Simulation summary

Task: estimate the r2SCAN result for the (010) face of CuIr (No. 12) (8.0 Å film).
Answer: density of electronic states g(E) within roughly 0.2 eV on either side of the Fermi level 0.944 states/eV per atom

Q: What does r²SCAN+rVV10 with dielectric-dependent hybrid r²SCAN band edges give for a Si(110)/AlGaAs<sub>2</sub>(112) [zincblende (110)] stack, coincidence cell 3 (remark: not checked against measurements)?
A: The valence band offset (Si relative to AlGaAs<sub>2</sub>) is 0.14 eV and the conduction band offset (Si relative to AlGaAs<sub>2</sub>) is -0.61 eV.

Q: What does r2SCAN give for YRh5Si2 (Immm)?
A: The density of states at the Fermi level is 0.56 per eV per atom.

Q: What does r2SCAN give for Ti2Sn (P63/mmc) (at 600 K) (remark: metallic, and in good metals electrons carry most of the heat; the lattice part leaves out scattering by electrons, so may be too high)?
A: The κ<sub>L</sub>,a is 4.0 W m⁻¹ K⁻¹, the κ<sub>L</sub>,b is 4.0 W m⁻¹ K⁻¹ and the κ<sub>ph</sub> ∥ c is 10 W m⁻¹ K⁻¹.

Task: estimate the r2SCAN result for Pt<sub>3</sub>CaP (No. 99).
Answer: Ca 3d partial density of states at the Fermi level per eV per Ca atom 0.25, Pt 5d partial density of states at the Fermi level per eV per Pt atom 0.37 and P 3p partial density of states at the Fermi level per eV per P atom 0.47

Task: estimate the r²SCAN+U shifted to the HSE06 gap result for Co<sub>3</sub>AgTl<sub>2</sub>F<sub>12</sub> (No. 166).
Answer: long-wavelength index of refraction 1.76, electronic part of the relative permittivity (ε<sub>el</sub>) 3.11, 589 nm refractive index 1.86, Δn(λ → ∞) 0.212, birefringence at 589 nm 0.331 and energy at which direct absorption first reaches 1 per micrometre 2.60 eV

Q: What does HSE06 + SOC give for electrons in SnAg<sub>2</sub>BaSe<sub>4</sub> (No. 23)?
A: The absolute Seebeck coefficient S(T = 300 K) at doping level N = 1e+18 cm⁻³ is -327 μV K⁻¹, the absolute Seebeck coefficient S(T = 300 K) at doping level N = 1e+19 cm⁻³ is -148 μV K⁻¹ and the absolute Seebeck coefficient S(T = 300 K) at doping level N = 1e+20 cm⁻³ is -48 μV K⁻¹.

Q: What does WC give for CaBaS<sub>2</sub> (No. 166) (+1.6% biaxial strain in the (0001) plane)?
A: The ΔE vs. the undeformed cell is 3.599 meV atom⁻¹ and the average in-plane stress (σ<sub>xx</sub> + σ<sub>yy</sub>)/2 (tensile > 0) is 1.327 GPa.

Task: estimate the r2SCAN result for Zn<sub>9</sub>Ag<sub>2</sub>Ca<sub>3</sub> (No. 71).
Answer: interband ε<sub>2</sub> at 3 eV 7.7 and interband ε<sub>2</sub> at 5 eV 4.3

Task: estimate the r²SCAN shifted to the HSE06 gap result for Li3Y3ZrSe8 (R-3m).
Answer: long-wavelength index of refraction 2.55, electronic part of the relative permittivity (ε<sub>el</sub>) 6.51, 589 nm refractive index 2.85, Δn(λ → ∞) 0.165, birefringence at 589 nm 0.278 and energy at which direct absorption first reaches 1 per micrometre 2.25 eV

Q: What does r2SCAN give for Al<sub>7</sub>Pt<sub>4</sub>Ca<sub>3</sub> (No. 12)?
A: The E<sub>form</sub> is -0.93 eV/atom.

Task: estimate the r2SCAN result for Ca2CuN2 (I4/mmm).
Answer: interband ε<sub>2</sub> at 0.5 eV 12, interband ε<sub>2</sub> at 0.75 eV 5.5, interband ε<sub>2</sub> at 1 eV 3.3, interband ε<sub>2</sub> at 1.25 eV 13, interband ε<sub>2</sub> at 1.5 eV 2.3 and interband ε<sub>2</sub> at 2 eV 1.4

Q: What does r²SCAN shifted to the HSE06 gap give for CrAgSe<sub>2</sub> (No. 166)?
A: The long-wavelength index of refraction is 3.55, the electronic part of the relative permittivity (ε<sub>el</sub>) is 12.6, the 589 nm refractive index is 3.68, the Δn(λ → ∞) is 0.307, the birefringence at 589 nm is 0.418 and the energy at which direct absorption first reaches 1 per micrometre is 1.54 eV.

Q: What does r²SCAN+D3(BJ) give for Nb<sub>2</sub>Se (No. 129) (+2% biaxial strain in the (001) plane)?
A: The perpendicular strain ε<sub>⊥</sub> along the (001) normal is -1.323 %.

Task: estimate the r²SCAN+rVV10 result for Tl<sub>3</sub>KBr<sub>4</sub> (No. 65).
Answer: hull distance 26 meV atom⁻¹, cohesive energy per atom 2.92 eV/atom, calculated density 5.64 g cm⁻³ and heat of formation with spin-orbit effects included -1.120 eV/atom

Q: What does PBEsol give for AlAgMg<sub>2</sub> (No. 194)?
A: The volume per atom is 19.0 Å3/atom.

Q: What does r2SCAN give for Ce2NiGa10 (I4/mmm)?
A: The Ce 5d partial density of states at the Fermi level per eV per Ce atom is 0.20, the Ce 4f partial density of states at the Fermi level per eV per Ce atom is 0.35, the Ni 3d partial density of states at the Fermi level per eV per Ni atom is 0.23, the Ga 4s partial density of states at the Fermi level per eV per Ga atom is 0.042 and the Ga 4p partial density of states at the Fermi level per eV per Ga atom is 0.12.

Q: What does r²SCAN+rVV10 with HSE06 band edges give for a Ti(0001) contact to single-layer WSi<sub>2</sub>N<sub>4</sub> (remark: this method failed a lab check: a barrier's change between two contacts, against spectra)?
A: The n-type Schottky barrier is 0.777 eV and the p-type Schottky barrier is 1.917 eV.

Task: estimate the r²SCAN + SOC result for electrons in K<sub>5</sub>Te<sub>3</sub> (No. 87) (remark: The undoped crystal's own electrons and holes change the coefficient by 10 μV/K or more up to 10¹⁸ per cm³ at 300 K, up to 10¹⁹ at 600 K and up to 10²⁰ at 900 K, and the second set's often at heavier doping and lower temperature too. Those values hang on the gap, and on giving electrons and holes the same relaxation time. r2SCAN usually makes a gap too narrow. HSE06 gives these bands a gap of 0.75 eV).
Answer: absolute Seebeck coefficient S(T = 300 K) at doping level N = 1e+18 cm⁻³ -530 μV K⁻¹, absolute Seebeck coefficient S(T = 300 K) at doping level N = 1e+19 cm⁻³ -355 μV K⁻¹ and absolute Seebeck coefficient S(T = 300 K) at doping level N = 1e+20 cm⁻³ -147 μV K⁻¹

Task: estimate the HSE06 result for C<sub>13</sub>H<sub>14</sub>N<sub>2</sub> (No. 2).
Answer: computed electronic band gap 3.88 eV

Task: estimate the r2SCAN result for Zn<sub>2</sub>NiCa<sub>8</sub> (No. 12).
Answer: modulus of rigidity 8.2 GPa, Young's modulus E 21.8 GPa, transverse contraction ratio 0.33, calculated density 2.30 g cm⁻³, bulk modulus 21.2 GPa and universal anisotropy index A^U 4.8

Q: What does r2SCAN give for GaIn<sub>2</sub>Ni<sub>2</sub> (No. 71)?
A: The shortest Ni–Ga bond length is 2.36 Å and the shortest Ni–In bond length is 2.75 Å.

Task: estimate the r²SCAN+rVV10 result for the PtCoO<sub>2</sub>(0001)/FeSi<sub>2</sub>(201) interface (remark: this method failed a lab check: work of separation).
Answer: work of interfacial separation 5.50 J m⁻²

Task: estimate the r2SCAN result for PtW (No. 166).
Answer: magnetic moment 0.00 μB/atom